DFT results

Q: What does r2SCAN+U+rVV10 give for Cs2CrBr2Cl4 (Fmmm)?
A: The ⟨q_Bader⟩(Cs) is 0.86 e, the ⟨q_Bader⟩(Cr) is 1.63 e, the ⟨q_Bader⟩(Br) is -0.41 e and the ⟨q_Bader⟩(Cl) is -0.63 e.

Q: What does DFT (r2SCAN) give for HfTiZn (P4/nmm)?
A: The ⟨q_Bader⟩(Zn) is -1.17 e.

Task: estimate the DFT (r2SCAN) result for La2Ag (I4/mcm).
Answer: ⟨q_Bader⟩(La) 0.54 e and ⟨q_Bader⟩(Ag) -1.08 e

Task: estimate the r2SCAN+rVV10 result for Rb2IrBrCl5 (I4mm).
Answer: ⟨q_Bader⟩(Rb) 0.87 e, ⟨q_Bader⟩(Ir) 1.16 e, ⟨q_Bader⟩(Br) -0.38 e and ⟨q_Bader⟩(Cl) -0.50 e

Task: estimate the DFT (r2SCAN) result for La8RhIr5 (I-4).
Answer: ⟨q_Bader⟩(La) 1.33 e, ⟨q_Bader⟩(Rh) -1.59 e and ⟨q_Bader⟩(Ir) -1.82 e

Task: estimate the DFT (r2SCAN) result for Zn2SnSiP4 (I-4).
Answer: ⟨q_Bader⟩(Zn) 0.67 e, ⟨q_Bader⟩(Sn) 1.05 e, ⟨q_Bader⟩(Si) 2.10 e and ⟨q_Bader⟩(P) -1.12 e

Q: What does r2SCAN+rVV10 give for Ag2HgGeSe4 (I-42m)?
A: The ⟨q_Bader⟩(Ag) is 0.33 e, the ⟨q_Bader⟩(Hg) is 0.45 e, the ⟨q_Bader⟩(Ge) is 1.03 e and the ⟨q_Bader⟩(Se) is -0.53 e.

Task: estimate the DFT (r2SCAN) result for In6ReO12 (R-3).
Answer: ⟨q_Bader⟩(In) 1.99 e, ⟨q_Bader⟩(Re) 2.90 e and ⟨q_Bader⟩(O) -1.24 e

Task: estimate the r2SCAN+rVV10 result for C18H14N2O5 (Cmc21).
Answer: ⟨q_Bader⟩(C) 0.35 e, ⟨q_Bader⟩(H) 0.08 e, ⟨q_Bader⟩(O) -1.18 e and ⟨q_Bader⟩(N) -0.75 e

Q: What does DFT (r2SCAN) give for LaIrPH (P4/nmm)?
A: The ⟨q_Bader⟩(La) is 1.64 e, the ⟨q_Bader⟩(Ir) is -0.48 e, the ⟨q_Bader⟩(P) is -0.47 e and the ⟨q_Bader⟩(H) is -0.70 e.

Q: What does DFT (r2SCAN) give for Pb3TiO6 (Cmc21)?
A: The ⟨q_Bader⟩(Pb) is 1.64 e, the ⟨q_Bader⟩(Ti) is 2.17 e and the ⟨q_Bader⟩(O) is -1.18 e.

Q: What does r2SCAN+rVV10 give for Rb3BiNp2Te6 (C2/m)?
A: The ⟨q_Bader⟩(Rb) is 0.78 e, the ⟨q_Bader⟩(Bi) is 0.92 e, the ⟨q_Bader⟩(Np) is 1.69 e and the ⟨q_Bader⟩(Te) is -1.10 e.